formula	symmetry	case	method	result
Ba(ClO3)2·H2O	C2/c	-	DFT (r2SCAN)	mean on-site force constant Φii of Ba 84 N/m; mean on-site force constant Φii of H 284 N/m; mean on-site force constant Φii of Cl 792 N/m; mean on-site force constant Φii of O 314 N/m
AgInTeSe	Cc	(110) surface, ending in Te over In, from the bulk band edges	r2SCAN+rVV10	E_vac − E_VBM 5.35 eV